r²SCAN+U predicts that calcium chromite (Cmcm) has a VB1–VB2 splitting in the spin channel of the VBM of 0.00 eV. r²SCAN+rVV10 predicts that Ba₂As₂S₅ (Pca2₁) has a shear modulus of 17.2 GPa, a Young modulus of 43.6 GPa, a Poisson ratio (ν) of 0.27, a ρ of 4.08 g/cm³, an incompressibility K of 31.0 GPa and an elastic anisotropy index Aᵁ of 0.36. HISS gives tetragonal YC2 (I4/mmm) (+2% uniaxial strain along [110], other dimensions held) (remark: without LO-TO splitting) a highest-frequency Γ mode without LO–TO splitting of 1781 cm^-1. r²SCAN+rVV10 with HSE06 band edges predicts that phosphorus on the sulfur site (PS) in anorpiment (diarsenic trisulfide) (lattice site 2i, frac. coords [0.31, 0.78, 0.62]) has a zero-phonon line for electron capture in charge state 0 of 1.46 eV, a reorganisation energy λ for electron capture by a centre of charge 0 of 0.32 eV, a mean phonon energy E_ph for capture of an electron by the 0 charge state of 27 meV, a HR factor S, lower limit (e⁻ capture, charge state 0) of 12.0, a classical CC-diagram barrier to nonradiative electron trapping by a defect of charge 0 of 1.01 eV and a PL peak position for radiative electron capture by the 0 charge state of 1.14 eV. r²SCAN+rVV10 gives NaSn(C2O4)F·H2O (P-1) a vibrational free energy at 50 K of 127 meV/atom, a vibrational free energy at 100 K of 125 meV/atom, a vibrational free energy at 200 K of 115 meV/atom, a vibrational free energy at 298 K of 98 meV/atom, a vibrational free energy at 600 K of 18 meV/atom and a vibrational free energy at 1000 K of -137 meV/atom. HSE06 predicts that RaSeO₃ (P2₁/m) has a computed bandgap energy of 5.40 eV. r2SCAN predicts that TaNbO₂N₂ (C2/m) has a B/G of 2.91, a v_l of 6.85 km s⁻¹, a transverse elastic wave velocity v_t of 3.33 km s⁻¹, an average speed of sound of 3.74 km s⁻¹, a characteristic Debye temperature Θ of 468 K and a κ_ph,min of 1.3 W/(m K). r²SCAN+rVV10 with HSE06 band edges gives fluorine on the selenium site (FSe) in Ag₂InGaSe₄ (I4̄) (in the growth environment that most promotes this defect) a defect formation energy at mid-gap of 1.28 eV. r2SCAN gives HfCo₄In (F4̄3m) an optical reflectivity R at 450 nm of 55 %, an optical reflectivity R at 550 nm of 59 %, an optical reflectivity R at 633 nm of 62 % and an optical reflectivity R at 650 nm of 61 %. r²SCAN with HSE06 band edges gives the oxygen vacancy (VO) in CaBi₂O₄ (C2/c) (site (0.1, 0.06, 0.28), multiplicity 8, Wyckoff letter f) (remark: further charges may be stable) a no-phonon line energy for hole trapping by the defect in charge state +1 of 2.36 eV, a reorganisation energy λ for hole capture by a centre of charge +1 of 1.53 eV, an average phonon energy for hole capture in charge state +1 of 31 meV, a lower bound on the Huang–Rhys factor S for hole capture in charge state +1 of 49.3, a classical barrier for nonradiative hole capture in charge state +1 of 0.11 eV and a PL peak position for radiative hole capture by the +1 charge state of 0.83 eV. r²SCAN+rVV10 and r²SCAN gives zirconium tungsten molybdate (P3m1) an electron Fröhlich coupling constant of 2.48, a polaronic binding energy of a conduction electron of 190 meV, an electron polaron effective mass of 1.8 m0, an α_h of 5.38, a polaron binding energy E_p (holes) of 434 meV and a mean LO phonon frequency ω_LO of 74 meV. r2SCAN predicts that Nb₄SiSe₈ (R3m) has an in-plane (ab) electron effective mass of 0.93 m0 and a conduction-band effective mass along c of 1.1 m0. r2SCAN predicts that TaMnSi₂ (Immm) has a computed bandgap energy of 0.00 eV. r²SCAN+rVV10 gives nitronium hexafluoroantimonate (Cmmm) an electron density-of-states effective mass of 12 m0, a N_c at 300 K of 1.1e+21 cm^-3, an energy separation to the next conduction band of 0.03 eV, a hole effective mass of 8.6 m0, a density of states effective mass of holes of 15 m0 and a N_v at 300 K of 1.4e+21 cm^-3. r2SCAN gives Sc₂PdZn₅ (Cmcm) a width of the photon-energy range with hyperbolic dispersion of 0.00 eV and an average interband contribution to Im(ε) in the 800–2500 nm range of 46. r2SCAN gives Pd₅Cu₄Au₄ (I4/m) a ρ × λ (worst axis) of 14.5 ×10⁻¹⁶ Ω m². r²SCAN+SOC predicts that Cu₂CdGeTe₃Se (Cm) (remark: The undoped crystal's own electrons and holes change the coefficient by 10 μV/K or more up to 10¹⁹ per cm³ at 300 K, up to 10²⁰ at 600 K and up to 10²⁰ at 900 K, and the second set's often at heavier doping and lower temperature too. Those values, of which some even have their sign reversed, hang on the gap, and on giving electrons and holes the same relaxation time. r2SCAN usually makes a gap too narrow. HSE06 gives these bands a gap of 0.52 eV) has an intrinsic thermopower along the most conductive direction at 300 K of 15 uV/K, an intrinsic thermopower along the most conductive direction at 600 K of -24 uV/K, an intrinsic thermopower along the most conductive direction at 900 K of -32 uV/K, a 300 K undoped thermopower along the axis of second-highest σ of -58 uV/K, a 600 K undoped thermopower along the axis of second-highest σ of -38 uV/K and a 900 K undoped thermopower along the axis of second-highest σ of -18 uV/K. PET-OMat-S (machine-learned potential) gives Ni₃Ge (P6₃/mmc) ([11̄00] axis strained uniaxially by +2.4%) (remark: without LO-TO splitting) a highest-frequency Γ mode without LO–TO splitting of 293 cm^-1. r²SCAN+rVV10 gives Ba2CrS4 (Pnma) a C44 of 15.2 GPa, a C55 of 17.4 GPa and a C66 of 24.6 GPa. SCAN predicts that HfMnSi (Pnma) has an E_f of -0.68 eV/atom. r2SCAN predicts that zinc on the aluminum site (ZnAl) in YPt₂Al₃ (P3̄m1) (1 in every 27 substituted) has a cell parameter a of 5.366 angstrom, a lattice parameter c of 4.189 angstrom, an average nearest-neighbor distance at the 8-coordinate dopant site of 2.644 angstrom and a ΔV_atom/V_atom of -0.147 %. HSE06+SOC gives electrons in AgIn5Se4S4 (P-42m) a thermopower S with 1e+18 carriers/cm³ at 600 K of -366 uV/K, a thermopower S with 1e+19 carriers/cm³ at 600 K of -181 uV/K and a thermopower S with 1e+20 carriers/cm³ at 600 K of -58 uV/K. HSE06 predicts that Sr₅Ti₂N₆ (C2/c) has a computed minimum direct band gap of 2.58 eV, a computed band-gap energy (incl. SOC) of 2.58 eV, a ρ of 4.29 g/cm³ and an energy relative to the most stable decomposition products of 29 meV/atom. r²SCAN+U+rVV10 predicts that Tl2MnBr4Cl2 (I4/mmm) has a closest Mn–Cl contact distance of 2.28 angstrom, a closest Mn–Br contact distance of 2.47 angstrom and a closest Tl–Br contact distance of 3.51 angstrom.